DFT results

Formula, Space group, Case, Theory, Remark, Result
1L-WTeSe/1L-MoSSe, -, -, r2SCAN+rVV10 with HSE06 band edges, this method failed a lab check: barrier for holes, ΔEv (MoSSe relative to WTeSe) -0.196 eV
PtPd4, I4/m, -, DFT-r2SCAN, -, electric field gradient Vzz at Pd 0.78 ×10²¹ V/m²; EFG asymmetry (Pd) 0.52; absolute value of the nuclear quadrupole coupling constant of palladium 12.4 MHz; maximum palladium nuclear quadrupole resonance (NQR) frequency 3.55 MHz
Ga9Hf2Y, P4/mmm, -, DFT-r2SCAN, -, volume 18 A^3/atom
vacancy-ordered double perovskite Rb2SnBr6, Fm-3m, -, HSEsol, -, calculated lowest direct bandgap 2.37 eV
AlGa2Cu, P21/m, -, DFT-r2SCAN, -, average Bader volume of Cu 17.5 Å3; average Bader volume of Ga 16.7 Å3; average Bader volume of Al 11.7 Å3
Sn2Ga2Sr2Ba, Immm, -, DFT-r2SCAN, -, bare conduction-electron plasma energy Ep 2.31 eV; smallest principal value of unscreened ħω_p 1.03 eV; lowest plasmon excitation energy 0.62 eV; onset of interband transitions 0.66 eV; width of the transparent region above the plasmon frequency 0.04 eV; solar absorptivity of the opaque material 57 %
Ru3Zr5, P4/mmm, uniaxial strain ∥ [110]: -1.5%, DFT-r2SCAN, -, wavenumber of the lowest-lying optical phonon at the Brillouin zone centre (negative if imaginary) 60.10 cm^-1
ZnBa2GeO, P21/m, -, r2SCAN+rVV10, -, "Ba rms displacement from equilibrium along a, ⟨u_a²⟩^(1/2), at 298 K 0.100 angstrom; r.m.s. amplitude of vibration of barium parallel to the b axis at 298 K 0.114 angstrom; u_rms,∥c(Ba, 298 K) 0.108 angstrom; Zn rms displacement from equilibrium along a, ⟨u_a²⟩^(1/2), at 298 K 0.096 angstrom; r.m.s. amplitude of vibration of zinc parallel to the b axis at 298 K 0.096 angstrom; u_rms,∥c(Zn, 298 K) 0.113 angstrom"